DFT results

Within HSE, NaLiHgF₆ [P312, no. 149] is found to have a calculated band gap of 0.00 eV. La3Ir2Ga9 [Immm] was studied in r²SCAN, where its resistivity times mean free path along worst axis equals 35.8 ×10⁻¹⁶ Ω m². Within r²SCAN+U, K₂CuCoF₆ [P4/mmm, no. 123] is found to have a unscreened plasma energy of free electrons of 1.49 eV, a least unscreened plasma energy over polarisations of 0.20 eV, a lowest plasmon of 1.41 eV, a width of clear window above plasmon of 7.61 eV, a sunlight absorbed by an opaque piece of 81 % and a daylight through a 10 nm film of 92 %. Pt₂Cu₃Al₃ [P6̄2m, no. 189] was studied in optB88-vdW, where its calculated band gap equals 0.00 eV. Within r²SCAN, MnNi₇As₂ [I4/mmm, no. 139] is found to have a shear modulus of 58.2 GPa, a Young's modulus of 157 GPa, a Poisson ratio of 0.35, a density of 8.24 g/cm³, a hydrostatic bulk modulus of 169 GPa and a universal anisotropy index of 1.7. The (100) surface of USbTe [P4/nmm, no. 129] (outermost layer half a layer of USbTe, subsurface USbTe) was studied in r²SCAN+rVV10, where its moment within spheres of topmost atoms (U) equals 2.74 μB. Li₂GaScO₄ [P2/m, no. 10] was studied in HSE, where its calculated band gap equals 5.69 eV. A complex of tantalum incorporated on the hafnium sublattice and nitrogen incorporated on the oxygen sublattice in monoclinic HfO₂ was studied in r²SCAN, where its lowest energy found relative to the nearest pair (charge 0, 3.84 Å apart) equals 0.39 eV, its lowest energy found relative to the nearest pair (charge 0, 4.02 Å apart) equals 0.40 eV, its lowest energy found relative to the nearest pair (charge 0, 4.24 Å apart) equals 0.40 eV, its lowest energy found relative to the nearest pair (charge 0, 4.36 Å apart) equals 0.42 eV, its lowest energy found relative to the nearest pair (charge 0, 4.45 Å apart) equals 0.39 eV and its lowest energy found relative to the nearest pair (charge 0, 4.49 Å apart) equals 0.32 eV. CaSiN2 [Pna21] was studied in r²SCAN, where its density equals 3.22 g/cm³, its energy above competing phases equals 21 meV/atom and its cohesive energy equals 5.51 eV/atom. Within r²SCAN, Pd₃Au [I4/mmm, no. 139] is found to have a states at Fermi level with spin-orbit coupling of 1.34 per eV per atom. Re₄Si₇ [P4̄c2, no. 116] was studied in r²SCAN, where its formation energy equals -0.35 eV per atom. Within HSE, InAs(100) on a CuAlTe₂(001) substrate, lattice match 2 (remark: not checked against measurements) is found to have a valence offset (film less substrate) of -0.40 eV and a conduction offset (film less substrate) of -2.22 eV. C14H15NO4 [P-1] was studied in r²SCAN+rVV10, where its electrons per atom (filled shells, C 2p) equals 2.7, its band centre from the valence band top (filled shells, C 2p) equals -5.19 eV, its electrons per atom (filled shells, H 1s) equals 0.7, its band centre from the valence band top (filled shells, H 1s) equals -5.45 eV, its electrons per atom (filled shells, O 2p) equals 4.6 and its band centre from the valence band top (filled shells, O 2p) equals -4.58 eV. Within r²SCAN+rVV10, MgIn₅Te₈ [C2, no. 5] is found to have a mean Bader basin volume (Mg) of 7.8 Å³, a mean Bader basin volume (In) of 25.7 Å³ and a mean Bader basin volume (Te) of 46.0 Å³. CsRbSrSe2O8 [R3m] was studied in SCAN (remark: doubtful: it includes the strain energy of another functional's geometry), where its energy of mixing from Rb2SrSe2O8 and Cs2SrSe2O8 in the R-3m structure equals 4.485 meV/atom. Within r²SCAN+rVV10, 68.4ZnO·31.6Ga₂O₃ glass (remark: a learned potential made the glass) is found to have a Cahill-Pohl minimum thermal conductivity at 300 K of 0.95 W/(m K), a Cahill-Pohl minimum thermal conductivity at high temperature of 1.1 W/(m K), a longitudinal speed of sound of 5.07 km/s and a transverse speed of sound of 2.58 km/s.